First-principles data

DFT-r2SCAN run on SrAg2PbCl6 (R-3), +0.75% uniaxial strain along [1-100] finished: minimum optical phonon frequency ω_min at the Γ point (imaginary modes negative) = 37.05 cm-1
r2SCAN+D3(BJ) run on hexagonal yttrium sesquioxide (P-3m1), strained +1.8% in shear between [0001] and [11-20] finished: minimum optical phonon frequency ω_min at the Γ point (imaginary modes negative) = 142.3 cm-1, orientationally averaged electronic relative permittivity ε_r,∞ = 4.119, isotropically averaged refractive index n(λ → ∞) = 2.030; vs experiment: unstrained Y2O3 (Ia-3): electronic permittivity = 3.72 (square of refractive index), refractive index = 1.92 (average index)
DFT-HSE06 run on KTe (P63/mmc) finished: minimum optical phonon frequency ω_min at the Γ point (imaginary modes negative) = 29.69 cm-1
MEAM (force field) run on α-titanium finished: minimum optical phonon frequency ω_min at the Γ point (imaginary modes negative) = 170.4 cm-1
DFT-PBEsol run on L12 InPt3, uniaxial [001] strain of +1.2% finished: minimum optical phonon frequency ω_min at the Γ point (imaginary modes negative) = 101.1 cm-1
PET-OMat-S (machine-learned potential) run on rhombohedral NiZn2Ba (R3m) finished: minimum optical phonon frequency ω_min at the Γ point (imaginary modes negative) = 48.88 cm-1
DFT-r2SCAN run on monoclinic NaI2 (C2/m) finished: minimum optical phonon frequency ω_min at the Γ point (imaginary modes negative) = 27.22 cm-1, orientationally averaged electronic relative permittivity ε_r,∞ = 4.324, isotropically averaged refractive index n(λ → ∞) = 2.079
SevenNet-0 (machine-learned potential) run on tetragonal TaBa2O4 (I4/mmm), pressurized to 2 GPa finished: minimum optical phonon frequency ω_min at the Γ point (imaginary modes negative) = 79.35 cm-1
DFT-PBEsol run on rhombohedral Sb3Se2 (R-3m), -2.4% (0001) biaxial strain finished: minimum optical phonon frequency ω_min at the Γ point (imaginary modes negative) = 42.30 cm-1
DFT-PBEsol run on tetragonal AgPtMg2 (P4/mmm) finished: minimum optical phonon frequency ω_min at the Γ point (imaginary modes negative) = 36.99 cm-1
DFT-PBEsol run on Rb2TiCl6 (P-3m1) finished: minimum optical phonon frequency ω_min at the Γ point (imaginary modes negative) = 48.02 cm-1, orientationally averaged electronic relative permittivity ε_r,∞ = 3.543, isotropically averaged refractive index n(λ → ∞) = 1.882, linear birefringence (e-ray index minus o-ray index) = -0.012
DFT (LDA) run on rhombohedral La2Ge2Se (R-3m), pressurized to 8 GPa finished: minimum optical phonon frequency ω_min at the Γ point (imaginary modes negative) = 116.0 cm-1
PET-OMat-S (machine-learned potential) run on hexagonal CoReGe (P63/mmc) finished: minimum optical phonon frequency ω_min at the Γ point (imaginary modes negative) = -33.67 cm-1
DFT-PBEsol run on orthorhombic barium silicide, uniaxial [001] strain of +1% finished: minimum optical phonon frequency ω_min at the Γ point (imaginary modes negative) = 54.34 cm-1
MACE-MPA-0 (machine-learned potential) run on D03 triiron silicide, -3.6% [110] uniaxial strain, lateral dimensions fixed finished: minimum optical phonon frequency ω_min at the Γ point (imaginary modes negative) = 202.9 cm-1
PET-OMat-S+D3(BJ) (machine-learned potential) run on monoclinic C8H6N2S6 (P21/c), pressurized to 1 GPa finished: minimum optical phonon frequency ω_min at the Γ point (imaginary modes negative) = 56.84 cm-1
DFT-r2SCAN run on tetragonal Ca3SrS4 (P4/mmm), +1.5% [110] uniaxial strain, lateral dimensions fixed finished: minimum optical phonon frequency ω_min at the Γ point (imaginary modes negative) = 74.75 cm-1, orientationally averaged electronic relative permittivity ε_r,∞ = 4.474, isotropically averaged refractive index n(λ → ∞) = 2.115
DFT-r2SCAN run on cubic AlTi3Co4 (Im-3m), lattice fixed to that of Co4Ti3Fe finished: minimum optical phonon frequency ω_min at the Γ point (imaginary modes negative) = 177.2 cm-1
DFT-PBEsol run on tetragonal Ga3Co2Mn (P4/mmm) finished: minimum optical phonon frequency ω_min at the Γ point (imaginary modes negative) = 116.3 cm-1
DFT-PBEsol run on tetragonal AgLiB2S4 (I-4) finished: minimum optical phonon frequency ω_min at the Γ point (imaginary modes negative) = 84.61 cm-1
GFN1-xTB (tight binding) run on tetragonal lead diselenide (PbSe2) (I4/mcm), biaxially strained by +1.5% in the (001) plane, cell otherwise fixed finished: minimum optical phonon frequency ω_min at the Γ point (imaginary modes negative) = 45.69 cm-1
DFT-r2SCAN run on hexagonal InZnTi4O2 (P-6m2), biaxially strained by +2.4% in the (10-10) plane, cell otherwise fixed finished: minimum optical phonon frequency ω_min at the Γ point (imaginary modes negative) = 65.03 cm-1
DFT-r2SCAN run on trigonal copper indium disulfide (CuInS2) (P3m1) finished: minimum optical phonon frequency ω_min at the Γ point (imaginary modes negative) = 43.39 cm-1, directionally averaged lattice thermal conductivity κ_L at 300 K = 4.902 W/mK, lattice thermal conductivity perpendicular to the c axis at 300 K = 6.089 W/mK, lattice thermal conductivity (κ_xx + κ_yy + κ_zz)/3 at 300 K with one isotope per element = 4.932 W/mK; vs experiment: CuInS2 (chalcopyrite, I-42d): thermal conductivity = 0.037 W/(cm K)
PET-OMat-S (machine-learned potential) run on tetragonal AuAgTi (I4mm) finished: minimum optical phonon frequency ω_min at the Γ point (imaginary modes negative) = 124.9 cm-1